We ran r2SCAN+U on Fe4(PO4)3 (space group Cc) and found that its energy above the convex hull is 16 meV atom⁻¹ and its mass per unit volume is 3.75 g/cm^3.
We ran r²SCAN on SrTb2O4 (space group Pnma) (remark: 4f levels left out) and found that its energy above the convex hull is 0.0 meV atom⁻¹ and its mass per unit volume is 7.53 g/cm^3.
When orthorhombic AgHgCl (space group Pmn21, #31) is calculated with r2SCAN+rVV10, the energy above the convex hull is 57 meV atom⁻¹, the cohesive energy E_c is 2.18 eV per atom, the mass per unit volume is 8.11 g/cm^3 and the DFT+SOC formation energy is -0.426 eV per atom.
We ran r²SCAN on TiO(SeO4) (space group Pnma) and found that its energy above the convex hull is 38 meV atom⁻¹, its cohesive energy E_c is 4.79 eV per atom and its mass per unit volume is 3.29 g/cm^3.
We ran r²SCAN on Na2Mg2US6 (space group C2/m) and found that its energy above the convex hull is 56 meV atom⁻¹, its cohesive energy E_c is 4.13 eV per atom, its mass per unit volume is 3.58 g/cm^3 and its DFT+SOC formation energy is -1.529 eV per atom.
We ran r²SCAN on La2SiO5 (space group C2/c) and found that its energy above the convex hull is 23 meV atom⁻¹, its cohesive energy E_c is 6.92 eV per atom and its mass per unit volume is 5.19 g/cm^3.
We ran r2SCAN+U on monoclinic Cu2MnCl6 (space group P21/c, #14) and found that its energy above the convex hull is 71 meV atom⁻¹ and its mass per unit volume is 3.40 g/cm^3.
When triclinic PtSc6I10 (space group P-1, #2) is calculated with r2SCAN+rVV10, the energy above the convex hull is 0.0 meV atom⁻¹, the cohesive energy E_c is 4.05 eV per atom, the mass per unit volume is 5.20 g/cm^3 and the DFT+SOC formation energy is -1.331 eV per atom.
When K2La(NO3)5·2H2O (space group Fdd2) is calculated with r²SCAN, the energy above the convex hull is 0.0 meV atom⁻¹, the cohesive energy E_c is 4.08 eV per atom and the mass per unit volume is 2.52 g/cm^3.
When orthorhombic AlPS4 (space group P222, #16) is calculated with r2SCAN+rVV10, the energy above the convex hull is 23 meV atom⁻¹, the cohesive energy E_c is 3.93 eV per atom and the mass per unit volume is 2.04 g/cm^3.
We ran r²SCAN on tetragonal CmSF (space group P4/nmm, #129) and found that its energy above the convex hull is 0.0 meV atom⁻¹, its cohesive energy E_c is 5.74 eV per atom, its mass per unit volume is 9.39 g/cm^3, its total moment μ_tot is 0.00 μB per formula unit and its DFT+SOC formation energy is -3.174 eV per atom.
When C16H13ClO2 (space group P21) is calculated with r2SCAN+rVV10, the energy above the convex hull is 221 meV atom⁻¹, the cohesive energy E_c is 5.14 eV per atom and the mass per unit volume is 1.47 g/cm^3.
We ran r²SCAN on Sc(TeO3)F (space group Pnna) and found that its energy above the convex hull is 0.0 meV atom⁻¹, its cohesive energy E_c is 5.21 eV per atom, its mass per unit volume is 4.48 g/cm^3 and its DFT+SOC formation energy is -2.586 eV per atom.
When triclinic C11H11CdNO5 (space group P-1, #2) is calculated with r2SCAN+rVV10, the energy above the convex hull is 157 meV atom⁻¹, the cohesive energy E_c is 4.94 eV per atom and the mass per unit volume is 1.98 g/cm^3.
When triclinic LiPdO2 (space group P-1, #2) is calculated with r²SCAN, the energy above the convex hull is 94 meV atom⁻¹, the cohesive energy E_c is 3.99 eV per atom and the mass per unit volume is 5.80 g/cm^3.
When Cu2TeCl6 (space group R-3) is calculated with r2SCAN+rVV10, the energy above the convex hull is 63 meV atom⁻¹, the cohesive energy E_c is 2.77 eV per atom, the mass per unit volume is 3.67 g/cm^3 and the DFT+SOC formation energy is -0.694 eV per atom.
When NaEuAsS4 (space group Ama2) is calculated with r²SCAN, the energy above the convex hull is 14 meV atom⁻¹, the cohesive energy E_c is 3.69 eV per atom and the mass per unit volume is 3.72 g/cm^3.
When orthorhombic YAg5S4 (space group Immm, #71) is calculated with r²SCAN, the energy above the convex hull is 63 meV atom⁻¹, the cohesive energy E_c is 3.67 eV per atom and the mass per unit volume is 5.97 g/cm^3.
We ran r2SCAN+rVV10 on triclinic C24H28Nd2O26 (space group P-1, #2) (remark: 4f levels left out) and found that its energy above the convex hull is 114 meV atom⁻¹ and its mass per unit volume is 2.24 g/cm^3.
When triclinic RbSiSe3 (space group P-1, #2) is calculated with r2SCAN+rVV10, the energy above the convex hull is 35 meV atom⁻¹, the cohesive energy E_c is 3.59 eV per atom and the mass per unit volume is 3.92 g/cm^3.
We ran r2SCAN+rVV10 on monoclinic C26H32N2O13 (space group C2, #5) and found that its energy above the convex hull is 192 meV atom⁻¹, its cohesive energy E_c is 4.83 eV per atom and its mass per unit volume is 1.44 g/cm^3.
When rhombohedral CuGeO3 (space group R-3, #148) is calculated with r²SCAN, the energy above the convex hull is 53 meV atom⁻¹, the cohesive energy E_c is 4.61 eV per atom and the mass per unit volume is 3.59 g/cm^3. In the lab, CuGeO3 (Pmma) shows a density of 5.11 g/cm³.
We ran r2SCAN+U on rhombohedral ZnMn2SnO6 (space group R3, #146) and found that its energy above the convex hull is 88 meV atom⁻¹, its mass per unit volume is 5.96 g/cm^3 and its DFT+SOC formation energy is -1.879 eV per atom.
When monoclinic Zr2TeSe3 (space group Cc, #9) is calculated with r2SCAN+rVV10, the energy above the convex hull is 17 meV atom⁻¹, the cohesive energy E_c is 5.19 eV per atom, the mass per unit volume is 5.40 g/cm^3 and the DFT+SOC formation energy is -1.423 eV per atom.
We ran r²SCAN on orthorhombic K2SrOsO5 (space group Immm, #71) and found that its energy above the convex hull is 34 meV atom⁻¹, its cohesive energy E_c is 4.74 eV per atom, its mass per unit volume is 5.28 g/cm^3 and its DFT+SOC formation energy is -1.876 eV per atom.
We ran r²SCAN on monoclinic In2WO6 (space group P2/c, #13) and found that its energy above the convex hull is 22 meV atom⁻¹, its cohesive energy E_c is 5.35 eV per atom, its mass per unit volume is 7.76 g/cm^3 and its DFT+SOC formation energy is -2.028 eV per atom.
When monoclinic SrTi2F10 (space group C2/c, #15) is calculated with r²SCAN, the energy above the convex hull is 20 meV atom⁻¹, the cohesive energy E_c is 5.32 eV per atom and the mass per unit volume is 3.71 g/cm^3.
When Ca2FeNb2O8 (space group C2/c) is calculated with r2SCAN+U, the energy above the convex hull is 89 meV atom⁻¹ and the mass per unit volume is 4.63 g/cm^3.
We ran r2SCAN+rVV10 on Cs2CuHgCl6 (space group I4/mmm) and found that its energy above the convex hull is 0.0 meV atom⁻¹, its cohesive energy E_c is 2.94 eV per atom, its mass per unit volume is 4.42 g/cm^3 and its DFT+SOC formation energy is -1.503 eV per atom.
We ran r²SCAN on wurtzite-derived Mg2PN3 and found that its energy above the convex hull is 0.0 meV atom⁻¹, its cohesive energy E_c is 4.65 eV per atom and its mass per unit volume is 3.12 g/cm^3.
We ran r²SCAN on LaWN3 (space group C2/c) and found that its energy above the convex hull is 34 meV atom⁻¹, its cohesive energy E_c is 6.44 eV per atom, its mass per unit volume is 7.31 g/cm^3 and its DFT+SOC formation energy is -1.175 eV per atom.
When trigonal Zr(HPO3)2 (space group P-3m1, #164) is calculated with r2SCAN+rVV10, the energy above the convex hull is 0.0 meV atom⁻¹, the cohesive energy E_c is 5.50 eV per atom and the mass per unit volume is 3.08 g/cm^3.